Computed values

| compound | space group | functional | result |
|---|---|---|---|
| SnGe | Pm | DFT-PBE | unit cell volume 365.8 Å³; number of formula units Z 6 |
| ordered PbZr0.5Hf0.5O3 | Fm-3m, cubic | DFT-PBEsol | unit cell volume 561.5 Å³; number of atoms in the cell 40 |
| heptasulfur monoxide | Cc, monoclinic | r2SCAN+D4 | unit cell volume (Z = 4) 786.9 Å³ |
| Ni3Cs2Se4 | Fmmm, orthorhombic | DFT-r2SCAN | unit cell volume 979.2 Å³; number of atoms in the cell 36 |
| Ir2O3 | Pnma | DFT-PBE | unit cell volume (Z = 4) 295.4 Å³ |
| osmium(IV) chloride | Cmmm, orthorhombic | DFT-r2SCAN | unit cell volume (Z = 2) 251.4 Å³; volume per atom 25.14 Å³ |
| BiSbSTeSe | Cm, monoclinic | r2SCAN+D3(BJ) | unit cell volume (Z = 4) 579.1 Å³; volume per atom 28.96 Å³ |
| ordered MgS0.6Se0.2Te0.2 | Imm2, orthorhombic | DFT-r2SCAN | unit cell volume 507.0 Å³; number of atoms in the cell 20; volume per atom 25.35 Å³ |
| AlAgC4N4 | P-43m, cubic | DFT-r2SCAN | unit cell volume 236.0 Å³; number of formula units Z 1 |
| ScSmRb2Te4 | R-3m, rhombohedral | DFT-PBEsol | unit cell volume (hexagonal axes, Z = 3) 839.0 Å³; volume per atom 34.96 Å³ |
| 1T-tantalum carbosulfide | - | r2SCAN+rVV10 | unit cell volume 80.10 Å³; number of atoms in the cell 5 |
| RuW4V5 | P4/mmm, tetragonal | SevenNet-0 (machine-learned potential) | unit cell volume 143.8 Å³; number of atoms in the cell 10 |
| TlCs2PCl6 | Fm-3m, cubic | r2SCAN+rVV10 | unit cell volume (40 atoms) 1230 Å³ |
| WMoHf2O10 | Cm, monoclinic | MACE-MPA-0 (machine-learned potential) | unit cell volume 409.5 Å³; number of formula units Z 2; volume per atom 14.63 Å³ |
| GeSSe | Ima2, orthorhombic | optB88-vdW | unit cell volume (Z = 4) 334.1 Å³; volume per atom 27.84 Å³ |
| LiMnNiSn | F-43m | DFT-r2SCAN | unit cell volume (16 atoms) 227.0 Å³ |
| Pb3Y | Pm-3m, cubic | SevenNet-0 (machine-learned potential) | unit cell volume (4 atoms) 117.0 Å³ |
| C15 CaAl2 | Fd-3m | rev-vdW-DF2 | unit cell volume 504.7 Å³; number of atoms in the cell 24 |
| Ni6SiGa | P4/mmm, tetragonal | optB86b-vdW | unit cell volume (Z = 1) 87.20 Å³; volume per atom 10.90 Å³ |
| K2NiHgH6 | Fm-3m | r2SCAN+rVV10 | unit cell volume 525.6 Å³; number of formula units Z 4 |
| VZr4N5 | R-3m, rhombohedral | DFT-r2SCAN | unit cell volume (hexagonal axes, 30 atoms) 342.1 Å³ |
| W3Ta | C2/m, monoclinic | DFT-PBEsol | unit cell volume (Z = 4) 257.4 Å³ |
| CrZrHf2N4 | Pmmm, orthorhombic | DFT-r2SCAN | unit cell volume 89.58 Å³; number of atoms in the cell 8 |
| NiSi2O5 | P1 | r2SCAN+U | unit cell volume (24 atoms) 341.0 Å³; volume per atom 14.21 Å³ |